BaRuTaO6 (space group P312) by DFT-r2SCAN -> electron band mass 6.50 m₀
NaH2AsO4·H2O (space group P21/m), electrons by HSE06 + SOC -> absolute Seebeck coefficient S(T = 900 K) at doping level N = 1e+18 cm⁻³ -557 uV/K, absolute Seebeck coefficient S(T = 900 K) at doping level N = 1e+19 cm⁻³ -360 uV/K, absolute Seebeck coefficient S(T = 900 K) at doping level N = 1e+20 cm⁻³ -175 uV/K
BaRhGa6 (space group P4/mmm) by DFT-r2SCAN -> average partial charge on barium by Bader partitioning 1.16 e, average partial charge on rhodium by Bader partitioning -1.01 e, average partial charge on gallium by Bader partitioning -0.03 e
monolayer WSe2 on Tl(10-10) by r²SCAN+rVV10 -> work per unit area to rigidly separate the interface 0.379 J/m2, interfacial spacing 3.12 Å, contact work function 3.67 eV, vacuum level shift on adding the 2D layer 0.314 eV